Simulation summary

| compound | space group | theory | energy above hull [meV/atom] | cohesive energy [eV/atom] | states at Fermi level [per eV per atom] | unenhanced Sommerfeld coefficient [mJ/(mol K²)] | density [g/cm³] | formation energy with spin-orbit coupling [eV/atom] |
|---|---|---|---|---|---|---|---|---|
| AcO$_{8}$Pa$_{3}$ | #166 | r2SCAN meta-GGA | 4 | 7.67 | 0.27 | 7.8 | 10.13 | -3.902 |